First-principles data

DFT-PBEsol predicts that MgGeN2 in P3m1 (at 12 GPa) (remark: doubtful) has a static k value of 10.1.

DFT-PBE gives Ga5AlN6 in Cm a static k value of 10.5.

DFT-r2SCAN gives LiNbO3-type ZnTiO3 in R3c a static k value of 34.0. Experimentally, ZnTiO3 (R-3) has a static permittivity of 19 (microwave dielectric resonator).

DFT-PBEsol predicts that K2PdCl4 in P4/mmm has a static k value of 5.2.

DFT-r2SCAN gives Si6SnGe5 in P31m (remark: doubtful) a static k value of 13.3.

DFT-r2SCAN predicts that ZrO2 in Pnma has a static k value of 17.9. In experiments on ZrO2 (phase not stated), the static permittivity is 25 (approximate value).

DFT-r2SCAN gives CsTiF5 in P4/m a static k value of 12.7.

DFT-r2SCAN gives PbBiO2Br in P4/mmm a static k value of 28.9.

DFT-PBE predicts that HgBe3S3Se in P3m1 (remark: doubtful) has a static k value of 10.7.

DFT-PBEsol gives ScInN2 in R3m a static k value of 12.6.

DFT-r2SCAN predicts that LaYO2Se in P3m1 has a static k value of 15.0.

DFT-PBE predicts that Al3SbAs2 in P3m1 (remark: doubtful) has a static k value of 12.7.

DFT-PBEsol gives rhombohedral In2O3 (remark: doubtful) a static k value of 12.8.

DFT-PBE gives ScAlAs2 in P3m1 a static k value of 13.3.

r2SCAN+rVV10 gives Rb2CuRhBr6 in I4 a static k value of 11.6.

r2SCAN+rVV10 predicts that Bi2InS4Cl in C2/m has a static k value of 39.3.